Computed values

Crystal; Symmetry; Theory; Result
β-strontium carbodiimide; -; LDA; "unit cell volume (hexagonal axes) 197.2 Å³; number of atoms in the cell 12"
Hf2Ta6SiGe3; C2; SevenNet-0 (machine-learned potential); "volume of the unit cell 419.0 Å³; number of atoms in the cell 24"
CdAsP; I212121; r2SCAN; "conventional cell volume 286.4 Å³; number of formula units Z 4; volume per atom 23.86 Å³"
AgGaS2 (AGS); P3m1, no. 156; WC; unit cell volume (Z = 1) 74.08 Å³
orthorhombic nickel monosilicide; Pnma, no. 62; PBE; "cell volume 97.80 Å³; number of formula units Z 4"
Nb2Zr2TiN5; R-3m, no. 166; PBEsol; cell volume (hexagonal axes, Z = 3) 322.3 Å³
Sn3CuAg2; R-3c, no. 167; HSEsol; "unit cell volume (hexagonal axes, Z = 6) 757.7 Å³; volume per atom 21.05 Å³"
LaRh2ZnIn2; Cccm, no. 66; r²SCAN+SOC; volume of the conventional unit cell (24 atoms) 486.8 Å³